DFT results

formula; symmetry; system; method; remark; result
HfO2; Pca21; Si on Hf's site next to Sr on Hf's site; r2SCAN; the host may rearrange around Si_Hf–Sr_Hf(0); (0/2−) level relative to the valence band maximum 0.79 eV
B-type yttria; -; S(O) defect, site at 0 0 0, multiplicity 2, Wyckoff letter a; DD-RSH-CAM; further charges may be stable; "(4+/0) level relative to the valence band maximum 1.94 eV; (4+/0) level's depth below the conduction band minimum 4.98 eV; acceptor ionization energy (0/1−) 6.29 eV; (0/1−) level's depth below the conduction band minimum 0.63 eV; (1−/2−) level relative to the valence band maximum 6.38 eV; (1−/2−) level's depth below the conduction band minimum 0.54 eV"
Ca₃Si₈P₁₄; P2₁/c, no. 14; Vac(P) defect, atomic position 4e: 0.16, 0.55, 0.87; r2SCAN with HSE06 band edges; further charges may be stable; "(1+/0) level relative to the valence band maximum 0.71 eV; donor ionization energy (1+/0) 0.81 eV; acceptor ionization energy (0/1−) 1.32 eV; (0/1−) level's depth below the conduction band minimum 0.21 eV"
magnesium selenate; Cmcm, no. 63; Vac(O) defect, 8f site at (0, 0.24, 0.04); DD-RSH-CAM; further charges may be stable; "(1+/0) level relative to the valence band maximum 2.66 eV; donor ionization energy (1+/0) 5.41 eV"
C₈H₇KO₂S; P2₁/c, no. 14; F(O) defect, atomic position 4e: 0.1, 0.06, 0.66; r2SCAN+rVV10 with HSE06 band edges; further charges may be stable; "(1+/0) level relative to the valence band maximum 1.44 eV; donor ionization energy (1+/0) 2.87 eV"
monoclinic zirconium dioxide; P2₁/c, no. 14; Al(Zr)–Mg(Zr) pair; HSE06; the host may rearrange around Al_Zr–Mg_Zr(-1); "(1−/3−) level relative to the valence band maximum 1.98 eV; (1−/3−) level's depth below the conduction band minimum 3.23 eV"
C₆H₆N₄O₃Pb; P1̄, no. 2; S(O) defect, lattice site 2i, frac. coords [0.19, 0.34, 0.51]; r2SCAN+rVV10 with HSE06 band edges; further charges may be stable; "(1+/0) level relative to the valence band maximum 0.71 eV; donor ionization energy (1+/0) 2.89 eV"
Ba₃(BO₃)As; P6₃/mmc, no. 194; K(Ba) defect, 4f site at (1/3, 2/3, 0.6); r2SCAN with HSE06 band edges; further charges may be stable; "acceptor ionization energy (0/1−) 0.29 eV; (0/1−) level's depth below the conduction band minimum 2.00 eV"
wurtzite AlN; P63mc; Zn on Al's site next to a vacancy of Al; PBE0; "Zn_Al–v_Al(+1) can rearrange into a lower defect; Zn_Al–v_Al can rearrange into a lower defect"; (1+/0) level relative to the valence band maximum 0.89 eV
HfS2; R-3m; P on S's site; DD-RSH-CAM; -; "acceptor ionization energy (0/1−) 0.83 eV; (0/1−) level's depth below the conduction band minimum 1.20 eV"
LuTaO4; I41/a; interstitial Lu; HSE06; -; "(3+/2+) level relative to the valence band maximum 4.36 eV; (3+/2+) level's depth below the conduction band minimum 1.65 eV; (2+/1+) level relative to the valence band maximum 4.48 eV; (2+/1+) level's depth below the conduction band minimum 1.52 eV"
ordered CdSn₀.₅Si₀.₅P₂; I4̄, no. 82; Tm(Cd) defect, crystallographic site 2c, frac. coords. [0, 0.5, 0.25]; r2SCAN with HSE06 band edges; 4f levels left out; "(1+/0) level relative to the valence band maximum 1.84 eV; donor ionization energy (1+/0) 0.12 eV; acceptor ionization energy (0/1−) 1.89 eV; (0/1−) level's depth below the conduction band minimum 0.06 eV"
Sc₂CF₂; P3̄m1, no. 164; Vac(C) defect; r2SCAN+rVV10 with HSE06 band edges; further charges may be stable; "(3+/2+) level relative to the valence band maximum 0.04 eV; (3+/2+) level's depth below the conduction band minimum 1.81 eV; (2+/1+) level relative to the valence band maximum 1.77 eV; (2+/1+) level's depth below the conduction band minimum 0.08 eV"
Ca5Sn2As6; Pbam; Li on Ca's site, site 4g at 0.12 0.24 0; HSE06; -; "acceptor ionization energy (0/1−) 0.01 eV; (0/1−) level's depth below the conduction band minimum 0.79 eV"
Bi10Mo3O24; C2; C on O's site, site 4c at 0.18 0.14 0.84; r2SCAN with HSE06 band edges; further charges may be stable; "(4+/2+) level relative to the valence band maximum 2.21 eV; (4+/2+) level's depth below the conduction band minimum 1.60 eV; (2+/2−) level relative to the valence band maximum 2.22 eV; (2+/2−) level's depth below the conduction band minimum 1.60 eV"
Cd2Sn2SbP3; C2; O on Sb's site; r2SCAN+rVV10 with HSE06 band edges; -; "(1+/1−) level relative to the valence band maximum 0.60 eV; (1+/1−) level's depth below the conduction band minimum 0.21 eV"
RbLiHfS₃; Cmcm, no. 63; N(S) defect, 8f site at (0, 0.38, 0.54); r2SCAN with HSE06 band edges; -; "(2+/1+) level relative to the valence band maximum 0.46 eV; (2+/1+) level's depth below the conduction band minimum 2.05 eV; (1+/1−) level relative to the valence band maximum 0.80 eV; (1+/1−) level's depth below the conduction band minimum 1.71 eV"
CsK₂Ho(PO₄)₂; P3̄m1, no. 164; Zr(Ho) defect; r2SCAN with HSE06 band edges; 4f levels left out; "(1+/0) level relative to the valence band maximum 5.10 eV; donor ionization energy (1+/0) 1.70 eV; acceptor ionization energy (0/1−) 6.28 eV"
AgIn₂PSe₂; I4̄m2, no. 119; Vac(Se) defect; r2SCAN+rVV10 with HSE06 band edges; -; "acceptor ionization energy (0/1−) 0.84 eV; (0/1−) level's depth below the conduction band minimum 0.02 eV"
4H-silicon carbide; -; B(C)–Cᵢ pair; HSE06; "B_C–C_i(+2) has rearranged away from the named sites; B_C–C_i(+1) has rearranged away from the named sites"; "(2+/1+) level relative to the valence band maximum 1.47 eV; (2+/1+) level's depth below the conduction band minimum 1.67 eV"
MgCdZn2Te4; I-42m; Mg vacancy; DD-RSH-CAM; further charges may be stable; "(1−/2−) level relative to the valence band maximum 0.95 eV; (1−/2−) level's depth below the conduction band minimum 1.78 eV"
Cu3PSe2S2; Pmn21; Er on Cu's site, site 2a at 0 0.17 0; HSE06; "further charges may be stable; 4f levels left out"; "(2+/1+) level relative to the valence band maximum 0.74 eV; (2+/1+) level's depth below the conduction band minimum 0.83 eV; (1+/0) level relative to the valence band maximum 0.77 eV; donor ionization energy (1+/0) 0.80 eV"
rutile germania; P4₂/mnm, no. 136; Sb(Ge)–Hᵢ pair; PBE0; at or just beyond a band edge in HSE06; "(2+/0) level relative to the valence band maximum 4.14 eV; (2+/0) level's depth below the conduction band minimum 0.32 eV"
high-pressure clinoenstatite (magnesium metasilicate); C2/c, no. 15; Vac(Si) defect; HSE06; -; "(3−/4−) level relative to the valence band maximum 4.09 eV; (3−/4−) level's depth below the conduction band minimum 2.55 eV"
TlDySe₂; R3̄m, no. 166; Tl(Se) defect; r2SCAN+rVV10 with HSE06 band edges; "further charges may be stable; 4f levels left out"; "acceptor ionization energy (0/1−) 0.95 eV; (0/1−) level's depth below the conduction band minimum 0.75 eV; (1−/2−) level relative to the valence band maximum 1.04 eV; (1−/2−) level's depth below the conduction band minimum 0.66 eV; (2−/3−) level relative to the valence band maximum 1.24 eV; (2−/3−) level's depth below the conduction band minimum 0.46 eV"
bixbyite indium(III) oxide; Ia3̄, no. 206; Vac(In)–Hᵢ pair; HSE06; "the host may rearrange around v_In–H_i(+2); the host may rearrange around v_In–H_i(+1)"; "(2+/1+) level relative to the valence band maximum 0.55 eV; (2+/1+) level's depth below the conduction band minimum 2.05 eV"
amorphous HfSiO4; -; interstitial Ru, mean over sites; HSE06; "this method failed its lab check; a learned potential made the glass"; "(3+/2+) level relative to the valence band maximum 1.65 eV; (3+/2+) level's depth below the conduction band minimum 4.29 eV; (2+/1+) level relative to the valence band maximum 3.04 eV; (2+/1+) level's depth below the conduction band minimum 2.90 eV; (1+/0) level relative to the valence band maximum 3.73 eV; donor ionization energy (1+/0) 2.21 eV"
Ge₂P₂S₆; Pc, no. 7; O(S) defect, site at 0.2 0.07 0.34, multiplicity 2, Wyckoff letter a; HSE06; -; "(2+/0) level relative to the valence band maximum 0.51 eV; (2+/0) level's depth below the conduction band minimum 2.38 eV; (0/2−) level relative to the valence band maximum 2.30 eV; (0/2−) level's depth below the conduction band minimum 0.59 eV"
ordered CuIn₀.₅Al₀.₅Te₂; I4̄2m, no. 121; Sn(In) defect; HSE06; -; "(1+/0) level relative to the valence band maximum 0.65 eV; donor ionization energy (1+/0) 0.54 eV; acceptor ionization energy (0/1−) 0.97 eV; (0/1−) level's depth below the conduction band minimum 0.23 eV"
zinc-blende GaP; F-43m; N on P's site next to interstitial H; r2SCAN; -; "(1+/0) level relative to the valence band maximum 1.00 eV; acceptor ionization energy (0/1−) 1.54 eV"
Al3O3N; R-3m; interstitial N; HSE06; further charges may be stable; "(3+/2+) level relative to the valence band maximum 0.20 eV; (3+/2+) level's depth below the conduction band minimum 5.65 eV; (2+/1+) level relative to the valence band maximum 1.00 eV; (2+/1+) level's depth below the conduction band minimum 4.86 eV; (1+/0) level relative to the valence band maximum 2.46 eV; donor ionization energy (1+/0) 3.39 eV"
Ba₃As₂P₄O₁₆; C2/c, no. 15; N(O) defect, 8f site at (0.16, 0.43, 0.34); r2SCAN with HSE06 band edges; -; "(1+/0) level relative to the valence band maximum 1.46 eV; donor ionization energy (1+/0) 4.71 eV; acceptor ionization energy (0/1−) 1.83 eV; (0/1−) level's depth below the conduction band minimum 4.33 eV"